Calculated properties

DFT-r2SCAN run on ScAlWO6 (space group P-31c) finished: highest phonon frequency ω_max = 844 cm-1, arithmetic mean of the phonon frequencies = 414 cm-1, θD (from mean phonon frequency) = 795 K, largest phonon band gap = 47 cm-1, zero-point energy (ZPE) = 77.0 meV/atom, heat capacity per unit mass at constant volume and 298 K = 0.454 J g⁻¹ K⁻¹
DFT-r2SCAN run on NiCuSb2 (space group P-3m1), +2% (11-20) biaxial strain, out-of-plane dimension fixed finished: softest optical mode frequency at q = 0 (negative if unstable) = 96.66 cm-1
DFT-r2SCAN run on Sr2Pd3AuZn4 (space group P-4m2) finished: average atomic basin volume of strontium from Bader analysis = 18.8 Å^3, average atomic basin volume of palladium from Bader analysis = 24.3 Å^3, average atomic basin volume of gold from Bader analysis = 25.3 Å^3, average atomic basin volume of zinc from Bader analysis = 16.3 Å^3
r2SCAN + SOC run on ScWN3 (space group R3c), holes in the valence band finished: thermopower at 900 K for a doping level of 1e+18 cm⁻³ = 875 μV/K, thermopower at 900 K for a doping level of 1e+19 cm⁻³ = 680 μV/K, thermopower at 900 K for a doping level of 1e+20 cm⁻³ = 481 μV/K, thermopower at 900 K for a doping level of 1e+21 cm⁻³ = 282 μV/K